DFT results

Within r2SCAN, Mg2Sc3AlS8 (R-3m) is found to have a volume of 21.0 Å³/atom. Within r2SCAN+U, Ba2NpCmO6 (C2/m) is found to have a volume of 17.0 Å³/atom.